* CaCdAsI (P-6m2, no. 187): DFT (LDA) conventional cell volume 127.7 Å³, number of atoms in the cell 4, volume per atom 31.93 Å³
* NaCeBr4 (C2/m, no. 12): r2SCAN+rVV10 conventional cell volume (12 atoms) 403.1 Å³, volume per atom 33.59 Å³